Task: estimate the DFT (PBEsol) result for Ni4Nb2O9 (P-3c1) (temperature: 300, grain: 20).
Answer: proportion of heat-carrying phonon scattering caused by 4-phonon interactions at 300 K (Peierls-Boltzmann equation, DFT-PBEsol) 7.0 % and thermal-conductivity-weighted median phonon mean free path Λ<sub>50</sub> at 300 K (Boltzmann transport, PBEsol) 38.5 nm